DFT results

Within derived from HSE06 and from a study of the band edges with spin-orbit coupling (r²SCAN), the silver indium telluride AgInTe2 (space group I-42d) is found to have a calculated margin of the split-off energy over the gap that the coupling leaves of -0.13 eV.